## tetragonal ScAl5N6 [P-4m2, tetragonal], (110) biaxial strain, ε = +0.8%
DFT-r2SCAN results
lowest optical phonon at the zone centre (negative if imaginary): 124.5 cm⁻¹
mean lattice thermal conductivity at 300 K: 107.2 W/(m K)
lattice thermal conductivity across the c axis at 300 K: 136.5 W/(m K)
lattice thermal conductivity along the c axis at 300 K: 48.62 W/(m K)
mean lattice thermal conductivity at 300 K with a single isotope of each element: 107.3 W/(m K)

## alpha-Ti, (10-10) biaxial strain, ε = -1.2%
vdW-DF results
lowest optical phonon at the zone centre (negative if imaginary): 134.2 cm⁻¹

## monoclinic HfS3 [P21/m, monoclinic], uniaxial strain ε = +3% along [100]
HSE06+D3 results
lowest optical phonon at the zone centre (negative if imaginary): 63.16 cm⁻¹

## NbRuIrCo [Pmmm], at 6 GPa
DFT-r2SCAN results
lowest optical phonon at the zone centre (negative if imaginary): 149.6 cm⁻¹

## cubic NbMo3 [Fm-3m, cubic]
DFT-HSE06 results
lowest optical phonon at the zone centre (negative if imaginary): 224.9 cm⁻¹

## B19 TiAu, (100) biaxial strain, ε = -2%
DFT-HSE06 results
lowest optical phonon at the zone centre (negative if imaginary): 80.59 cm⁻¹

## hexagonal N [P63/mmc, hexagonal], at 1.5 gigapascals
rVV10 results
lowest optical phonon at the zone centre (negative if imaginary): -76.73 cm⁻¹

## tetragonal ordered MgS0.4Te0.6 [I-4m2, tetragonal], under +3.6% shear between [110] and [001]
DFT-r2SCAN results
lowest optical phonon at the zone centre (negative if imaginary): 44.03 cm⁻¹
mean electronic relative permittivity: 4.654
long-wavelength refractive index (mean over directions): 2.157

## monoclinic MoO2I2 [C2/c, monoclinic]
rVV10 results
lowest optical phonon at the zone centre (negative if imaginary): 40.17 cm⁻¹

## trigonal LaMn2O6 [P-31m, trigonal]
SevenNet-0 (machine-learned potential) results
lowest optical phonon at the zone centre (negative if imaginary): 111.8 cm⁻¹

## hexagonal Ni3InSn2 [P6/mmm, hexagonal], (0001) biaxial strain, ε = +3%
DFT-HSE06 results
lowest optical phonon at the zone centre (negative if imaginary): 82.75 cm⁻¹

## cubic CuBC4N4 [P-43m, cubic], +2.4% biaxial (111) strain at constant perpendicular cell length
r2SCAN+D3(BJ) results
lowest optical phonon at the zone centre (negative if imaginary): 101.5 cm⁻¹
mean electronic relative permittivity: 3.027
long-wavelength refractive index (mean over directions): 1.740
birefringence (extraordinary less ordinary index): -0.012

## AgTlI2 [I4/mcm], at 3 GPa
DFT-r2SCAN results
lowest optical phonon at the zone centre (negative if imaginary): 26.72 cm⁻¹

## rhombohedral AlGaSnI6 [R3, rhombohedral], uniaxial strain ε = +1% along [1-100]
rVV10 results
lowest optical phonon at the zone centre (negative if imaginary): 26.05 cm⁻¹

## Si2S3O [C2], +3% biaxial strain in the (010) plane, other dimensions held
PET-OMAD-S (machine-learned potential) results
lowest optical phonon at the zone centre (negative if imaginary): 83.53 cm⁻¹

## NbCo3Si4 [R3]
DFT-HSE06 results
lowest optical phonon at the zone centre (negative if imaginary): 59.33 cm⁻¹

## rhombohedral Sn2InN [R3m, rhombohedral]
DFT-PBEsol results
lowest optical phonon at the zone centre (negative if imaginary): -46.29 cm⁻¹

## orthorhombic CuGeO3 [Pmma], -1% biaxial strain in the (001) plane
MACE-MPA-0+D3(BJ) (machine-learned potential) results
remark: not the ground state
lowest optical phonon at the zone centre (negative if imaginary): 60.34 cm⁻¹

## tetragonal Mg4ZnGa [P4/mmm, tetragonal]
SevenNet-0 (machine-learned potential) results
lowest optical phonon at the zone centre (negative if imaginary): 53.74 cm⁻¹

## tetragonal SrRu2GeAs [I4mm, tetragonal]
DFT-PBEsol results
lowest optical phonon at the zone centre (negative if imaginary): 121.0 cm⁻¹
resistivity from phonons at 300 K (in the basal plane): 26.80 μΩ cm
resistivity from phonons at 300 K (along c): 15.33 μΩ cm
electron-phonon coupling constant λ: 0.264
electrons' mean free path at 300 K: 8.379 nm

## monoclinic HfO2 [P21/c]
DFT-PBEsol results
lowest optical phonon at the zone centre (negative if imaginary): 118.3 cm⁻¹
mean lattice thermal conductivity at 300 K: 12.91 W/(m K)
mean lattice thermal conductivity at 300 K with a single isotope of each element: 12.96 W/(m K)
lab value: thermal conductivity 1.14 W/(m K) (monoclinic)

## monoclinic Al4N3P [Pm, monoclinic], +3% biaxial (001) strain at constant perpendicular cell length
DFT-r2SCAN results
lowest optical phonon at the zone centre (negative if imaginary): 175.8 cm⁻¹

## tetragonal WRuAl [I4mm, tetragonal]
PET-MAD-S 1.6 (machine-learned potential) results
lowest optical phonon at the zone centre (negative if imaginary): 173.5 cm⁻¹

## MgCdO2 [R3m], +1.2% biaxial strain in the (0001) plane
DFT-r2SCAN results
lowest optical phonon at the zone centre (negative if imaginary): 93.50 cm⁻¹
mean lattice thermal conductivity at 300 K: 23.78 W/(m K)
lattice thermal conductivity across the c axis at 300 K: 27.74 W/(m K)
mean lattice thermal conductivity at 300 K with a single isotope of each element: 25.44 W/(m K)